| Formula | Space group | Functional | Result |
|---|---|---|---|
| monoclinic Na₂SSe₃SnZr | Pm | AM05 | unit cell volume 191.1 Å³; number of formula units Z 1; volume per atom 23.89 Å³ |
| antiperovskite Fe₃InN | - | r²SCAN | unit cell volume 58.70 Å³; number of formula units Z 1 |
| rhombohedral ClIK₂ | R3̄m | MACE-MPA-0 (machine-learned potential) | unit cell volume (hexagonal axes, 12 atoms) 466.1 Å³ |
| monoclinic Al₂O₄V | C2/m | r²SCAN+U | unit cell volume 539.8 Å³; number of formula units Z 8 |
| rock-salt AgBr | Fm3̄m | WC | unit cell volume 183.1 Å³; number of atoms in the cell 8 |
| cubic Fe₂GeO₄ | Fd3̄m | GGA-PBEsol | unit cell volume (Z = 8) 580.6 Å³ |
| Sr2ZrTiO6 | P4/mmm | rigid-ion Morse (force field) | unit cell volume (10 atoms) 133.2 Å³ |
| Hf2BeB3 | P-6m2 | r²SCAN | unit cell volume 63.00 Å³; number of atoms in the cell 6 |